First-principles data

HSE06 with r2SCAN's spin-orbit shift predicts that a bilayer with Mo0.5W0.5Se2 on top of MoSSe has a computed lower sheet's gap of 1.938 eV and a computed upper sheet's gap of 1.759 eV.

HSE06 with r2SCAN's spin-orbit shift predicts that a bilayer with hafnium nitride chloride on top of tungsten ditelluride has a computed lower sheet's gap of 1.14 eV and a computed upper sheet's gap of 3.37 eV.

HSE06 with r2SCAN's spin-orbit shift predicts that a bilayer with Sb2Te2Se on top of gallium selenide has a computed lower sheet's gap of 2.98 eV and a computed upper sheet's gap of 0.762 eV.

HSE06 with r2SCAN's spin-orbit shift predicts that a bilayer with molybdenum sulfide selenide on top of Mo0.75W0.25Se2 has a computed lower sheet's gap of 1.78 eV and a computed upper sheet's gap of 1.94 eV.